Calculated properties

Pb2AlNbO6 (Fm-3m) by DFT (r2SCAN) -> conventional cell volume 482.9 Å³, number of atoms in the cell 40, volume per atom 12.07 Å³
orthorhombic MoUC₂ (#62) by DFT (r2SCAN) -> conventional cell volume 202.9 Å³, number of atoms in the cell 16, volume per atom 12.68 Å³
rhombohedral Mg₁₇YBa (#160) by DFT-LDA -> conventional cell volume (hexagonal axes) 1355 Å³, number of atoms in the cell 57, volume per atom 23.78 Å³
rhombohedral zinc metasilicate (ZnSiO₃) (#161) by rigid-ion Morse (force field) -> conventional cell volume (hexagonal axes) 265.5 Å³, number of atoms in the cell 30
monoclinic Ag₆Au₂V (#12) by MACE-MPA-0 (machine-learned potential) (remark: not the ground state) -> conventional cell volume (18 atoms) 319.1 Å³
Co2Ni3 (I4/mmm) by PET-OMat-S (machine-learned potential) -> conventional cell volume (Z = 2) 108.0 Å³
AlN (R3m) by DFT (PBEsol) -> conventional cell volume (hexagonal axes, Z = 15) 314.4 Å³, volume per atom 10.48 Å³
tetragonal NiTa₂ (#139) by N12 -> conventional cell volume (6 atoms) 91.30 Å³